- hexagonal Y₃CoAl₃Ge₂ (P6̄2m): r²SCAN average interband ε₂ between 800 and 2500 nm 14
- hexagonal PtNi₅ (P6̄m2), +1.5% biaxial strain parallel to (0001): MEAM (force field) lowest zone-center optical phonon frequency (negative if imaginary) 60.35 cm-1
- tetragonal Pd₂NbIn (P4/mmm): r²SCAN wavelength of the dip in reflectivity 480 nm, dip reflectance 46 %
- tetragonal AgCuHgSiS₄ (I4̄), Mg_{Cu} defect: r2SCAN with HSE06 band edges (+1/0) defect level above the top of the valence band 1.45 eV, (+1/0) defect level below the bottom of the conduction band 0.01 eV
- amorphous Zr₀.₇₆Fe₀.₂₄ alloy: r²SCAN (remark: a learned potential made the glass) specific heat capacity in the harmonic approximation at 500 K 0.297 J/(g K), specific heat capacity in the harmonic approximation at 600 K 0.299 J/(g K)
- Cs6NpO6 (R-3): r²SCAN second-order elastic constant C15 -3.2 GPa
- monoclinic AlScIn₂N₄ (C2/m): r²SCAN cell volume per atom 11.3 A^3/atom
- tetragonal SrCu₂Ge₂ (I4/mmm): r2SCAN+rVV10 hyperbolic bandwidth 0.00 eV, C* value in CIELAB colour space 6, L* 68, a* -2, b* value -5, smallest eigenvalue of the plasma frequency tensor 5.39 eV
- Ba4GeSb (C2/c): r²SCAN total spin moment M_spin with spin–orbit coupling (SOC) 0.88 μB per formula unit
- PaPuCl5 (P21/m): r2SCAN+rVV10 shifted to the HSE06 gap calculated absorption onset relative to the band gap 0.00 eV, absorption coefficient at 589 nm from direct transitions 7.1 per μm, limiting efficiency of a 0.5-micrometre-thick solar cell based on the direct absorption spectrum 22.7 %
- Ba4Cd4SiGe3 (I4mm): HSE06 lowest zone-center optical phonon frequency (negative if imaginary) 61.00 cm-1
- Ba3Sn8Bi (P3m1): r²SCAN cell volume per atom 32.9 A^3/atom
- orthorhombic RbOH·H₂O (Cmc2₁), N_{O} defect, 4a site (0, 0.47, 0.1), most favorable growth conditions for the defect: r2SCAN with HSE06 band edges defect formation energy with EF halfway between the VBM and CBM 2.84 eV
- CsLiCdTe2 (I-4m2): HSE06 calculated electronic band gap 2.42 eV
- monoclinic BiFeCr₂O₈ (C2/m): r2SCAN+U modulus of rigidity 91.9 GPa, modulus of elasticity in tension 238 GPa, Poisson ratio (ν) 0.29, D_calc 6.34 g cm⁻³, bulk modulus of elasticity 185 GPa, universal anisotropy index A^U 2.0
- a-In₀.₅₈Zn₀.₄₂Ox: r2SCAN+rVV10 (remark: a learned potential made the glass) material density 6.539 g cm⁻³, modulus of elasticity in tension 108.299 GPa, mean number of nearest neighbours around a cation 5.074, mean bond distance 2.105 Å, formation energy -1.690 eV per atom
- tetragonal BaZrO₃ (I4/mcm), Zr_{Ba} defect, optimal growth conditions for forming the defect: r2SCAN with HSE06 band edges (remark: further charges may be stable) defect formation energy at the valence band maximum (q = +2) -5.50 eV
- orthorhombic Ni₃Al (001) (Pmmn), thickness t = 12.8 Å: GGA-PBEsol calculated electronic band gap 0.00 eV; vs experiment: bulk Ni3Al (phase not stated): band gap 0 eV (metallic, no gap)
- monoclinic Rh₅Pt₇ (C2/m): r²SCAN incompressibility 242 GPa
- orthorhombic CoPd₂ (Immm): r²SCAN saturation magnetisation μ_0M_s 0.77 T, spin polarization of the density of states at the Fermi level -59 %
- hexagonal Hf₁₁Sn₂N₁₀ (P6̄m2): r²SCAN incompressibility 211 GPa
- monoclinic AlWO₄ (C2/m), F_{O} defect, Wyckoff 8j, x = 0.15, y = 0.25, z = 0.3: r2SCAN with HSE06 band edges (remark: further charges may be stable) emission linewidth at room temperature for hole capture by the 0 charge state 0.57 eV
- triclinic AlVO₄ (P1̄), free holes: HSE06 + spin-orbit coupling (remark: The holes are so heavy that they may hop rather than move in bands, which the calculation assumes) (S²σ/τ)_max at room temperature 5.7 ×10¹⁰ W/(m K² s)
- monoclinic BaMnSi₂S₆ (C2/c), 600 K: r²SCAN κph 0.84 W/m-K, lattice thermal conductivity κ_pure of isotopically pure material 0.84 W/m-K, lattice thermal conductivity at a crystallite size of 100 nm 0.76 W/m-K, thermal diffusivity α (lattice only) 0.48 mm²/s, volumetric heat capacity at constant volume 1.76 MJ/(m³ K), anharmonic linewidth/frequency (heat-capacity-weighted, %) 6.8
- tetragonal Ti₄ZnAl₄ (I4/mmm): r²SCAN average atomic basin volume of titanium from Bader analysis 13.5 Å3, average atomic basin volume of zinc from Bader analysis 19.0 Å3, average atomic basin volume of aluminum from Bader analysis 17.4 Å3
- monoclinic Sr₂Ni₂Sn₂N (010) (C2/m), thickness t = 10.4 Å: vdW-DF3-opt1 (remark: doubtful: it includes the strain energy of another functional's geometry) surface energy σ 1.12 J/m²
- Mg2CdAs2 (P3m1): r²SCAN cell volume per atom 21.7 A^3/atom
- orthorhombic ScTaN₂O (Ima2): HSE06 calculated Eg^dir 2.220 eV
- rhombohedral HfNb₆Cl₁₈ (R3̄): r2SCAN+rVV10 distance to the convex hull 0.0 meV atom⁻¹, atomisation energy per atom 4.57 eV per atom, D_calc 3.73 g cm⁻³, formation enthalpy with spin-orbit coupling -1.733 eV per atom
- orthorhombic BaAuAs₂ (Cmcm): r2SCAN+rVV10 DOS at the Fermi level 0.37 per eV per atom
- tetragonal Ni₂B (211) (I4/mcm), B-terminated, with Ni beneath: r²SCAN average surface stress (fxx + fyy)/2 (positive in tension) 3.4 N/m
- rhombohedral VMo₄ (R3̄m): HISS lowest zone-center optical phonon frequency (negative if imaginary) 226.8 cm-1